Simulation summary

Compound, Symmetry, Method, Hole conductivity effective mass (directional harmonic mean) [m_0]
PbZn3S2Se2, Pm, MGGAC, 0.729